SrPd$_{5}$Ge$_{2}$ (space group Immm)
functional: r2SCAN
energy above hull: 4 meV/atom
cohesive energy: 4.38 eV/atom
states at Fermi level: 0.41 per eV per atom
unenhanced Sommerfeld coefficient: 7.76 mJ/(mol K²)
density: 8.87 g/cm³

IrCuIn$_{4}$ (space group I4/mcm)
functional: r2SCAN
energy above hull: 59 meV/atom
cohesive energy: 3.58 eV/atom
states at Fermi level: 0.48 per eV per atom
unenhanced Sommerfeld coefficient: 6.78 mJ/(mol K²)
density: 9.89 g/cm³
formation energy with spin-orbit coupling: -0.136 eV/atom

La$_{2}$VPt$_{3}$Ge$_{4}$ (space group P$\bar{4}$m2)
functional: r2SCAN
energy above hull: 12 meV/atom
cohesive energy: 5.47 eV/atom
states at Fermi level: 0.27 per eV per atom
unenhanced Sommerfeld coefficient: 6.5 mJ/(mol K²)
density: 10.23 g/cm³
formation energy with spin-orbit coupling: -0.948 eV/atom

La$_{2}$Mn$_{2}$Ge$_{2}$C (space group C2/m)
functional: r2SCAN
energy above hull: 0.0 meV/atom
cohesive energy: 4.85 eV/atom
states at Fermi level: 0.19 per eV per atom
unenhanced Sommerfeld coefficient: 3.08 mJ/(mol K²)
density: 6.58 g/cm³